Simulation summary

Compound; Symmetry; Theory; Remark; net moment m per formula unit [μB]
Ni2Hf3ScSi4; Cm, No. 8; r²SCAN; -; 0.00
Ca3LuSi6; Amm2; r²SCAN; -; 0.00
TaFePb2O6; Fm-3m, No. 225; PBE; not the ground state; 4.99
Na2Si3O7·H2O; P2_1/c, No. 14; r²SCAN+rVV10; -; 0.00
Fe(OH)Cl2·H2O; P-1; r²SCAN+rVV10; -; 0.00
K3AuSi4; Pmmn; r²SCAN; -; 0.00
FeMnP2; P2_1/m, No. 11; r²SCAN; -; 0.00
Cs3Pb3Bi; Cm; r²SCAN; -; 0.00